Simulation summary

Task: estimate the r2SCAN meta-GGA result for AlSb (space group F-43m).
Answer: unit-cell volume (Z = 4) 236.4 Å³

Task: estimate the SCAN result for ZrPdAuIn (space group F-43m).
Answer: unit cell volume (Z = 4) 293.2 Å³

Q: What does DFT (PBE) give for Sr3Co8C6 (space group Fmmm)?
A: The unit cell volume is 763.0 Å³ and the number of atoms in the cell is 68.

Task: estimate the MACE-MPA-0 (machine-learned potential) result for spinel zirconium(IV) nitride.
Answer: cell volume (56 atoms) 772.7 Å³

Task: estimate the DFT (PBEsol) result for CuSO4 (space group Cmcm).
Answer: unit cell volume 262.9 Å³ and number of atoms in the cell 24

Task: estimate the PBE+D3 result for LiHN2O6 (space group R32).
Answer: volume of the unit cell (hexagonal axes, Z = 3) 284.5 Å³

Task: estimate the r2SCAN meta-GGA result for YRu3B2 (space group P6/mmm).
Answer: unit-cell volume (Z = 1) 78.42 Å³

Task: estimate the r2SCAN meta-GGA result for IrPtAg2Al4 (space group P4mm).
Answer: conventional cell volume 121.0 Å³ and number of formula units Z 1

Task: estimate the DFT (PBEsol) result for wurtzite cadmium sulfide (space group P6_3mc).
Answer: unit cell volume 99.28 Å³, number of atoms in the cell 4 and volume per atom 24.82 Å³

Q: What does r²SCAN+rVV10 give for rock salt yttrium phosphide (space group Fm-3m)?
A: The volume of the unit cell (Z = 4) is 181.8 Å³ and the volume per atom is 22.73 Å³.

Task: estimate the DFT (PBEsol) result for Li2AuGe (space group F-43m).
Answer: cell volume (Z = 4) 232.0 Å³

Q: What does DFT-LDA give for iron monoaluminide (space group Cmcm)?
A: The unit cell volume (Z = 4) is 95.31 Å³.

Task: estimate the r²SCAN+rVV10 result for Pb2SeBr2 (space group P-3m1).
Answer: unit cell volume 162.9 Å³ and number of atoms in the cell 5

Q: What does PET-MAD-S 1.6 (machine-learned potential) give for ScGa2B3N6 (space group Cm)?
A: The cell volume V (24 atoms) is 214.9 Å³.

Task: estimate the DFT (PBEsol) result for lanthanum aluminum germanide (space group I4_1md).
Answer: unit cell volume (Z = 4) 273.8 Å³ and volume per atom 22.82 Å³

Q: What does HSE06 hybrid DFT give for ScCuOS (space group P4/nmm)?
A: The unit cell volume is 109.6 Å³, the number of atoms in the cell is 8 and the volume per atom is 13.70 Å³.